Sc2NH2 [P-3m1] by r2SCAN meta-GGA => electrical resistivity at 300 K 25.6 μΩ·cm
Pd3PbBiS2 [R-3m] by DFT (PBEsol) => electrical resistivity at 300 K 44.4 μΩ·cm
hcp Zn [P6_3/mmc] by DFT (PBEsol) => electrical resistivity at 300 K 5.2 μΩ·cm; vs observed: resistivity = 6 μΩ cm (293 K)
TiAgAl2 [P-6m2] by DFT (PBEsol) => electrical resistivity at 300 K 23.3 μΩ·cm
Ta2Si [P-3m1] by r2SCAN meta-GGA => electrical resistivity at 300 K 22.1 μΩ·cm; vs observed: Ta2Si (I4/mcm): resistivity = 124 μΩ cm (293 K)
ZrMoC2 [P-6m2] by DFT (PBEsol) => electrical resistivity at 300 K 29.0 μΩ·cm
W2CoNi [Pmmm] by DFT (PBEsol) => electrical resistivity at 300 K 11.7 μΩ·cm
TiNbC2 [I4_1/amd] by DFT (PBEsol) => electrical resistivity at 300 K 16.8 μΩ·cm
body-centered cubic Li, biaxially strained by -1.5% in the (111) plane by DFT (PBEsol) => electrical resistivity at 300 K 11.4 μΩ·cm; vs observed: unstrained Li (bcc, Im-3m): resistivity = 8.55 μΩ cm (273 K)
RuO2 [P42/mnm] by r2SCAN meta-GGA => electrical resistivity at 300 K 32.7 μΩ·cm; vs observed: resistivity = 40 μΩ cm (298 K)
W, +2% equibiaxial strain in (111), other strain components zero by DFT (PBEsol) => electrical resistivity at 300 K 6.2 μΩ·cm; vs observed: unstrained W (Im-3m): resistivity = 5.51 μΩ cm
Pd, biaxially strained by -1% in the (001) plane by DFT (PBEsol) => electrical resistivity at 300 K 8.1 μΩ·cm; vs observed: unstrained Pd (Fm-3m): resistivity = 10.5 μΩ cm (electrical conductivity)